Y3Mg3Au2Al [P-62m] by DFT (r2SCAN) => Y 4d electron count per atom (filled states) 2.3, occupied Y 4d band center relative to the Fermi level -1.94 eV, Au 5d electron count per atom (filled states) 9.6, occupied Au 5d band center relative to the Fermi level -5.05 eV, Al 3p electron count per atom (filled states) 3.3, occupied Al 3p band center relative to the Fermi level -2.04 eV
CaScIn4O8 [R3m] by DFT (r2SCAN) => Sc 3d electron count per atom (filled states) 1.1, occupied Sc 3d band center relative to the Fermi level -5.82 eV, In 5s electron count per atom (filled states) 0.7, occupied In 5s band center relative to the Fermi level -7.22 eV, In 5p electron count per atom (filled states) 0.7, occupied In 5p band center relative to the Fermi level -6.04 eV
Au2SnTe [P21/m] by r2SCAN+rVV10 => Au 5d electron count per atom (filled states) 9.7, occupied Au 5d band center relative to the Fermi level -4.59 eV, Sn 5s electron count per atom (filled states) 1.7, occupied Sn 5s band center relative to the Fermi level -7.26 eV, Sn 5p electron count per atom (filled states) 2.5, occupied Sn 5p band center relative to the Fermi level -3.77 eV
Sc11Ir4Ga9 [Cmmm] by DFT (r2SCAN) => Sc 3d electron count per atom (filled states) 1.9, occupied Sc 3d band center relative to the Fermi level -2.11 eV, Ir 5d electron count per atom (filled states) 8.0, occupied Ir 5d band center relative to the Fermi level -2.93 eV, Ga 4s electron count per atom (filled states) 1.2, occupied Ga 4s band center relative to the Fermi level -6.56 eV
Ti6Co5 [Cmmm] by DFT (r2SCAN) => Ti 3d electron count per atom (filled states) 2.9, occupied Ti 3d band center relative to the Fermi level -2.20 eV, Co 3d electron count per atom (filled states) 7.8, occupied Co 3d band center relative to the Fermi level -2.59 eV
ordered ZrI0.5Br2.5 [Amm2] by r2SCAN+rVV10 => Zr 4d electron count per atom (filled states) 2.8, I 5p electron count per atom (filled states) 5.2, normalized first moment of the occupied I 5p projected density of states about the VBM -3.95 eV, Br 4p electron count per atom (filled states) 5.3, normalized first moment of the occupied Br 4p projected density of states about the VBM -4.68 eV
KYZnSe3 [Cmcm] by r2SCAN+rVV10 => K 3p electron count per atom (filled states) 6.0, normalized first moment of the occupied K 3p projected density of states about the VBM -13.28 eV, Y 4d electron count per atom (filled states) 1.8, Zn 3d electron count per atom (filled states) 10, normalized first moment of the occupied Zn 3d projected density of states about the VBM -6.46 eV, Se 4p electron count per atom (filled states) 4.9
Ca5VO6 [C2/m] by r2SCAN+U => V 3d electron count per atom (filled states) 3.5, normalized first moment of the occupied V 3d projected density of states about the VBM -0.91 eV, O 2p electron count per atom (filled states) 5.4, normalized first moment of the occupied O 2p projected density of states about the VBM -3.48 eV
La2Mg3Sn2 [C2/m] by DFT (r2SCAN) => La 5d electron count per atom (filled states) 2.5, occupied La 5d band center relative to the Fermi level -1.58 eV, La 4f electron count per atom (filled states) 0.1, occupied La 4f band center relative to the Fermi level -1.19 eV, Sn 5s electron count per atom (filled states) 1.5, occupied Sn 5s band center relative to the Fermi level -7.51 eV
PdCu6Zn [P-6m2] by DFT (r2SCAN) => Pd 4d electron count per atom (filled states) 9.5, occupied Pd 4d band center relative to the Fermi level -3.23 eV, Cu 3d electron count per atom (filled states) 9.8, occupied Cu 3d band center relative to the Fermi level -2.93 eV, Zn 3d electron count per atom (filled states) 10, occupied Zn 3d band center relative to the Fermi level -7.63 eV
CsCaUBr6 [P-31c] by r2SCAN+U => Cs 5p electron count per atom (filled states) 6.0, normalized first moment of the occupied Cs 5p projected density of states about the VBM -8.73 eV, U 6d electron count per atom (filled states) 1.7, U 5f electron count per atom (filled states) 3.2, normalized first moment of the occupied U 5f projected density of states about the VBM -0.07 eV, Br 4p electron count per atom (filled states) 5.5
Ni4PdCu4 [I4/mmm] by DFT (r2SCAN) => Ni 3d electron count per atom (filled states) 8.9, occupied Ni 3d band center relative to the Fermi level -1.78 eV, Pd 4d electron count per atom (filled states) 9.5, occupied Pd 4d band center relative to the Fermi level -3.17 eV, Cu 3d electron count per atom (filled states) 9.8, occupied Cu 3d band center relative to the Fermi level -2.79 eV
YScPt2Sb2 [Pm] by DFT (r2SCAN) => Y 4d electron count per atom (filled states) 2.2, normalized first moment of the occupied Y 4d projected density of states about the VBM -3.13 eV, Sc 3d electron count per atom (filled states) 1.8, normalized first moment of the occupied Sc 3d projected density of states about the VBM -2.62 eV, Pt 5d electron count per atom (filled states) 9.0, normalized first moment of the occupied Pt 5d projected density of states about the VBM -4.01 eV
Lu3Ru2Hg [P4/mmm] by DFT (r2SCAN) => Hg 5d electron count per atom (filled states) 9.8, occupied Hg 5d band center relative to the Fermi level -7.84 eV
SrBiO(AsO4) [P-1] by DFT (r2SCAN) => As 4p electron count per atom (filled states) 1.2, normalized first moment of the occupied As 4p projected density of states about the VBM -4.78 eV, O 2p electron count per atom (filled states) 5.0, normalized first moment of the occupied O 2p projected density of states about the VBM -2.38 eV
La2Co3RuSi4 [P-4m2] by DFT (r2SCAN) => La 5d electron count per atom (filled states) 2.3, occupied La 5d band center relative to the Fermi level -2.89 eV, La 4f electron count per atom (filled states) 0.2, occupied La 4f band center relative to the Fermi level -2.01 eV, Co 3d electron count per atom (filled states) 8.0, occupied Co 3d band center relative to the Fermi level -1.87 eV
C11H17CdCl2N3 [P-1] by r2SCAN+rVV10 => N 2p electron count per atom (filled states) 3.5, normalized first moment of the occupied N 2p projected density of states about the VBM -4.20 eV, H 1s electron count per atom (filled states) 0.7, normalized first moment of the occupied H 1s projected density of states about the VBM -5.25 eV, Cd 4d electron count per atom (filled states) 10, normalized first moment of the occupied Cd 4d projected density of states about the VBM -6.59 eV
Ca3RhN3 [Cmcm] by DFT (r2SCAN) => Rh 4d electron count per atom (filled states) 7.5, occupied Rh 4d band center relative to the Fermi level -4.05 eV, N 2p electron count per atom (filled states) 4.5, occupied N 2p band center relative to the Fermi level -3.41 eV
ZnInGa [C2/m] by DFT (r2SCAN) => Zn 3d electron count per atom (filled states) 9.9, occupied Zn 3d band center relative to the Fermi level -7.90 eV, In 5s electron count per atom (filled states) 1.4, occupied In 5s band center relative to the Fermi level -4.84 eV, In 5p electron count per atom (filled states) 2.0, occupied In 5p band center relative to the Fermi level -3.89 eV
BaInSn3 [Cmcm] by DFT (r2SCAN) => Ba 5p electron count per atom (filled states) 6.0, occupied Ba 5p band center relative to the Fermi level -14.56 eV, In 5s electron count per atom (filled states) 1.2, occupied In 5s band center relative to the Fermi level -6.12 eV, In 5p electron count per atom (filled states) 2.2, occupied In 5p band center relative to the Fermi level -3.54 eV
C3H8ON2 [Fdd2] by r2SCAN+rVV10 => C 2p electron count per atom (filled states) 2.7, normalized first moment of the occupied C 2p projected density of states about the VBM -5.36 eV, H 1s electron count per atom (filled states) 0.7, normalized first moment of the occupied H 1s projected density of states about the VBM -5.96 eV, O 2p electron count per atom (filled states) 4.8, normalized first moment of the occupied O 2p projected density of states about the VBM -2.88 eV
BaPtZn4 [Pmma] by DFT (r2SCAN) => Ba 5p electron count per atom (filled states) 6.0, occupied Ba 5p band center relative to the Fermi level -13.84 eV, Pt 5d electron count per atom (filled states) 9.4, occupied Pt 5d band center relative to the Fermi level -3.52 eV, Zn 3d electron count per atom (filled states) 10, occupied Zn 3d band center relative to the Fermi level -7.40 eV
Sc3Al3C2O5 [P63/mmc] by DFT (r2SCAN) => Sc 3d electron count per atom (filled states) 1.3, normalized first moment of the occupied Sc 3d projected density of states about the VBM -5.28 eV, Al 3p electron count per atom (filled states) 1.1, normalized first moment of the occupied Al 3p projected density of states about the VBM -6.36 eV, C 2p electron count per atom (filled states) 3.8, normalized first moment of the occupied C 2p projected density of states about the VBM -2.62 eV
K2SnO3 [Pnma] by DFT (r2SCAN) => K 3p electron count per atom (filled states) 6.0, normalized first moment of the occupied K 3p projected density of states about the VBM -12.01 eV, Sn 5s electron count per atom (filled states) 0.7, normalized first moment of the occupied Sn 5s projected density of states about the VBM -5.50 eV, Sn 5p electron count per atom (filled states) 1.0, normalized first moment of the occupied Sn 5p projected density of states about the VBM -2.78 eV